r2SCAN gives monoclinic YAuSe2 (space group Pc, #7) a b-axis hole mass m_h,b of 0.36 m0, a hole effective mass along c of 0.38 m0 and a hole effective mass along a* of 4.2 m0.

HSE06 predicts that Y4GeTe2Se (space group P2/m) has a theoretical energy gap including spin-orbit interaction of 0.00 eV.

r2SCAN+rVV10 gives monoclinic Sn5Se7 (space group C2/m, #12) a modulus of rigidity (G) of 18 GPa and a Young's modulus E of 47 GPa.

r2SCAN predicts that trigonal SrBiPtO6 (space group P312, #149) has an ε_2^inter(3 eV) of 1.4 and an ε_2^inter(5 eV) of 6.0.